Computed values

[r²SCAN] InGa₄ (Fmmm, no. 69): ρλ along the worst axis = 7.64 ×10⁻¹⁶ Ω m²
[r2SCAN+rVV10] SrZrBi3 (Pbcm): D(EF) = 0.58 per eV per atom
[r²SCAN] Ca₂PdGa₃ (P6₃/mmc, no. 194): real permittivity ε′ at 633 nm = -10, dielectric loss factor ε″ at 633 nm wavelength = 17
[a dielectric-dependent hybrid + spin-orbit coupling] BaSnₓTi₁₋ₓO₃ (x = 0.25)/KTaₓSb₁₋ₓO₃ (x = 0.5) interface (substrate: BaSn₀.₂₅Ti₀.₇₅O₃(001)) (remark: this method failed a lab check: barrier for electrons): conduction band lineup (second layer measured from the first layer) = 0.988 eV
[r²SCAN] bcc Ra: bulk modulus K = 8 GPa
[r²SCAN] MnPtAl (P6₃/mmc, no. 194), (0001) slab, terminated by Mn over PtAl and, on the other side, terminated by PtAl over Mn: average surface energy = 1.45 J/m^2, mean direction-averaged surface stress (tensile positive) = 1.4 N/m
[r²SCAN] La₂Pt₃Sn₅ (Cmc2₁, no. 36): plasma energy ħω_p = 1.75 eV, RMS Fermi velocity = 3.29 ×10⁵ m/s, ρ0λ product = 58.0 ×10⁻¹⁶ Ω m², lowest plasma frequency ωp = 1.38 eV, ωp,max = 1.96 eV, ρ0λ along the best axis = 48.4 ×10⁻¹⁶ Ω m²
[HSE] USn₂Se₄ (Pbam, no. 55): calculated band gap = 1.57 eV
[r²SCAN] WNi₁₂Ge₃ (P4/mmm, no. 123): NN Ni–Ge separation = 2.46 angstrom, dNN(Ni–Ni) = 2.50 angstrom, NN W–Ni separation = 2.51 angstrom
[r²SCAN] Ba₅Au₄Zn (P4/mmm, no. 123): bulk modulus K = 33 GPa
[derived from AMSET without the carriers' screening of phonons (r2SCAN's bands fitted to HSE06's, with spin-orbit coupling), and from the phonons' Boltzmann equation (r2SCAN)] AgGaSeS (Cc, no. 9): ZT_max (p-type, T = 600 K, κph scaled from 300 K) = 0.66
[r2SCAN+U] Rb₂FeP₂O₆ (C2/m, no. 12): NN P–O separation = 1.53 angstrom, NN Fe–O separation = 2.08 angstrom, NN Rb–O separation = 2.89 angstrom